[GGA-PBE] NiAs-type CoSb: volume of the unit cell (Z = 2) = 67.72 Å³
[HSE06 hybrid DFT] AuNb2 in P4/nmm: unit-cell volume (6 atoms) = 105.9 Å³